{"compound": "Cs2NaSmCl6", "space_group": "Fm-3m", "method": "r2SCAN+rVV10", "remark": "4f moments left out", "net magnetisation per formula unit [Bohr magnetons]": 0.00}
{"compound": "TlPuV2O8", "space_group": "C2/m", "method": "DFT-r2SCAN", "net magnetisation per formula unit [Bohr magnetons]": 3.0}